DFT results

According to r²SCAN+rVV10, Ba3LaZr2Ti2N8 [P4mm] has a magnetic moment of 0.00 μB per formula unit. According to r2SCAN meta-GGA, Pb2SnIF5 [Cm] has a net magnetic moment of 0.00 μB/formula unit.